Calculated properties

Task: estimate the DFT (r2SCAN) result for CoAlSi (P2₁/m).
Answer: ρλ figure of merit along the worst transport axis 16.4 ×10⁻¹⁶ Ω m²

Q: What does DFT (r2SCAN) give for Sc₅Mg₂Ir₂In (P4/mbm)?
A: The ρλ figure of merit along the worst transport axis is 20.7 ×10⁻¹⁶ Ω m².

Q: What does DFT (r2SCAN) give for SrLaPd₂Ge₄ (Amm2)?
A: The ρλ figure of merit along the worst transport axis is 39.5 ×10⁻¹⁶ Ω m².

Q: What does DFT (r2SCAN) give for Ni₂PtAl (P4/mmm)?
A: The ρλ figure of merit along the worst transport axis is 14.1 ×10⁻¹⁶ Ω m² and the spin polarization P of the electric current is 3 %.